| Compound | Symmetry | Method | Remark | B/G ratio | P-wave velocity V$_{P}$ [km s⁻¹] | Transverse sound velocity [km s⁻¹] | Average sound velocity [km s⁻¹] | Debye temperature T$_{D}$ [K] | Minimum lattice thermal conductivity [W/m·K] |
|---|---|---|---|---|---|---|---|---|---|
| Ti$_{3}$Ni$_{2}$Si$_{3}$ | Cmcm | r2SCAN meta-GGA | metallic, and in good metals electrons carry most of the heat | 1.91 | 7.51 | 4.17 | 4.65 | 581 | 1.6 |